[r2SCAN meta-GGA] Ir1 P2 Zr6 [P-62m]: energy above the ground-state hull = 67 meV/atom, E_coh = 6.32 eV atom⁻¹, Fermi-level density of states = 0.93 per eV per atom, bare linear specific-heat coefficient γb = 19.62 mJ/(mol K²), mass density = 7.68 g/cm^3, formation enthalpy with spin-orbit coupling = -0.987 eV atom⁻¹
[PBEsol+DMFT] HfMn2As2 [I4/mmm], +1% biaxial strain in the (110) plane: coefficient of the T-linear term in the electronic heat capacity = 14.655 mJ/(mol K²)
[r2SCAN meta-GGA] AuIn2 in which Zn and Bi respectively replace 1 of 7 Au and 6 of 14 In atoms (remark: it fails the test of stability): relative formation volume ΔVf/V_elements = 0.481 %, ΔHf = -0.114 eV/atom, formation energy relative to competing phases = 0.089 eV/atom
[r2SCAN meta-GGA] Fe6 Ge6 Mn1 [P6/mmm]: energy above the ground-state hull = 37 meV/atom, E_coh = 4.23 eV atom⁻¹, Fermi-level density of states = 0.40 per eV per atom, bare linear specific-heat coefficient γb = 12.2 mJ/(mol K²), mass density = 7.76 g/cm^3